First-principles data

- FeGeAsO in P4/nmm: r2SCAN+rVV10 distance to the convex hull 460 meV atom⁻¹, cohesive energy 4.06 eV/atom, D(EF) 0.25 per eV per atom, bare electronic specific heat coefficient γ 2.40 mJ/(mol K²), ρ 4.84 g/cc
- Ti2Ni3 in Cmcm, no. 63: DFT (r2SCAN) distance to the convex hull 15 meV atom⁻¹, cohesive energy 5.08 eV/atom, D(EF) 0.66 per eV per atom, bare electronic specific heat coefficient γ 7.70 mJ/(mol K²), ρ 7.16 g/cc
- Pt7GaGe2Bi2 in I4/mmm: DFT (r2SCAN) distance to the convex hull 87 meV atom⁻¹, cohesive energy 4.93 eV/atom, D(EF) 0.50 per eV per atom, bare electronic specific heat coefficient γ 14.2 mJ/(mol K²), ρ 14.18 g/cc, SOC-corrected formation energy -0.293 eV/atom
- LaPdPt2Al2 in P-3m1, no. 164: DFT (r2SCAN) distance to the convex hull 0.0 meV atom⁻¹, cohesive energy 5.59 eV/atom, D(EF) 0.45 per eV per atom, bare electronic specific heat coefficient γ 6.36 mJ/(mol K²), ρ 10.17 g/cc, SOC-corrected formation energy -1.141 eV/atom
- V4Cr5 in I4/mmm, no. 139: DFT (r2SCAN) distance to the convex hull 55 meV atom⁻¹, cohesive energy 3.96 eV/atom, D(EF) 0.94 per eV per atom, bare electronic specific heat coefficient γ 19.89 mJ/(mol K²), ρ 6.73 g/cc
- Rb4IrO6 in R-3c, no. 167: DFT (r2SCAN) distance to the convex hull 22 meV atom⁻¹, cohesive energy 3.71 eV/atom, D(EF) 0.26 per eV per atom, bare electronic specific heat coefficient γ 6.8 mJ/(mol K²), ρ 4.93 g/cc, SOC-corrected formation energy -1.255 eV/atom
- DyCuGe in P63mc, no. 186: DFT (r2SCAN) distance to the convex hull 0.0 meV atom⁻¹, D(EF) 0.15 per eV per atom, bare electronic specific heat coefficient γ 1.08 mJ/(mol K²), ρ 8.84 g/cc
- Ag3F4 in P63/m: DFT (r2SCAN) distance to the convex hull 27 meV atom⁻¹, cohesive energy 2.95 eV/atom, D(EF) 0.31 per eV per atom, bare electronic specific heat coefficient γ 5.18 mJ/(mol K²), ρ 6.19 g/cc
- Pd4Cu3Ge in I4/mmm, no. 139: DFT (r2SCAN) distance to the convex hull 17 meV atom⁻¹, cohesive energy 4.26 eV/atom, D(EF) 0.29 per eV per atom, bare electronic specific heat coefficient γ 5.52 mJ/(mol K²), ρ 10.6 g/cc
- YNiAl2 in Pnma, no. 62: DFT (r2SCAN) distance to the convex hull 29 meV atom⁻¹, cohesive energy 4.64 eV/atom, D(EF) 0.37 per eV per atom, bare electronic specific heat coefficient γ 3.52 mJ/(mol K²), ρ 4.74 g/cc
- La3PtNTe in P21/m, no. 11: r2SCAN+rVV10 distance to the convex hull 101 meV atom⁻¹, cohesive energy 5.83 eV/atom, D(EF) 0.28 per eV per atom, bare electronic specific heat coefficient γ 3.96 mJ/(mol K²), ρ 6.84 g/cc, SOC-corrected formation energy -1.468 eV/atom
- Cu10Ge3 in P63/m: DFT (r2SCAN) distance to the convex hull 55 meV atom⁻¹, cohesive energy 3.84 eV/atom, D(EF) 0.21 per eV per atom, bare electronic specific heat coefficient γ 6.5 mJ/(mol K²), ρ 8.70 g/cc
- Ba2EuReO6 in Fm-3m, no. 225: DFT (r2SCAN) distance to the convex hull 0.0 meV atom⁻¹, cohesive energy 5.84 eV/atom, D(EF) 0.46 per eV per atom, bare electronic specific heat coefficient γ 10.9 mJ/(mol K²), ρ 7.66 g/cc, SOC-corrected formation energy -2.759 eV/atom
- La2Cu4ZnGa3 in P-4m2, no. 115: DFT (r2SCAN) distance to the convex hull 25 meV atom⁻¹, cohesive energy 3.77 eV/atom, D(EF) 0.69 per eV per atom, bare electronic specific heat coefficient γ 16.2 mJ/(mol K²), ρ 7.33 g/cc
- RuPd12Pt3 in P4/mmm, no. 123: DFT (r2SCAN) distance to the convex hull 40 meV atom⁻¹, cohesive energy 4.51 eV/atom, D(EF) 1.31 per eV per atom, bare electronic specific heat coefficient γ 49.6 mJ/(mol K²), ρ 13.58 g/cc, SOC-corrected formation energy 0.015 eV/atom
- NbVPd14 in P4/mmm, no. 123: DFT (r2SCAN) distance to the convex hull 31 meV atom⁻¹, cohesive energy 4.51 eV/atom, D(EF) 0.92 per eV per atom, bare electronic specific heat coefficient γ 34.7 mJ/(mol K²), ρ 11.36 g/cc